non-crystalline Ta<sub>2</sub>O<sub>5</sub>, Se replacing Ta (Se<sub>Ta</sub>), site average / hybrid DFT (HSE06) (remark: this method missed its lab check; a learned potential made the glass; only 1 of 6 sites gave a value) / ε<sub>vert</sub>(+1→0) − E<sub>VBM</sub> 4.43 eV / vertical charge transition level below the CBM, charge +1 to 0 0.36 eV
non-crystalline WO<sub>3</sub>, Mo replacing W (Mo<sub>W</sub>), site average / hybrid DFT (HSE06) (remark: this method missed its lab check; a learned potential made the glass; only 2 of 6 sites gave a value) / ε<sub>vert</sub>(-2→-1) − E<sub>VBM</sub> 3.26 eV / vertical charge transition level below the CBM, charge -2 to -1 0.51 eV
non-crystalline Al<sub>3</sub>NO<sub>3</sub>, Eu replacing Al (Eu<sub>Al</sub>), site average / hybrid DFT (HSE06) (remark: this method missed its lab check in oxides; a learned potential made the glass; often inside a band) / ε<sub>vert</sub>(0→+1) − E<sub>VBM</sub> -0.29 eV / vertical charge transition level below the CBM, charge 0 to +1 4.93 eV